Computed values

We ran PBEsol on SrCaNCl (R-3m, No. 166) and found that its lowest zone-center optical phonon frequency (negative if imaginary) is 53.28 1/cm, its mean high-frequency relative permittivity is 4.814 and its static refractive index n(0) averaged over directions is 2.194.

We ran PET-OMat-S (machine-learned potential) on HZnOF (Pnma, No. 62) (under +1.5% shear between [100] and [010]) and found that its lowest zone-center optical phonon frequency (negative if imaginary) is 60.21 1/cm.

When AcRhH6 (R-3m, No. 166) is calculated with r²SCAN, the lowest zone-center optical phonon frequency (negative if imaginary) is 81.36 1/cm.

When FeB2 (P6/mmm, No. 191) (at the lattice parameters of TaB2) is calculated with PBEsol, the lowest zone-center optical phonon frequency (negative if imaginary) is 219.7 1/cm.